Task: estimate the r2SCAN result for orthorhombic Mg2SiSe4 (Pnma).
Answer: bulk modulus at 0 K 47 GPa, bulk modulus at 300 K 46 GPa, heat capacity at constant pressure at 300 K 162.4 J/(mol K) and specific heat at 300 K 0.413 J/(g K)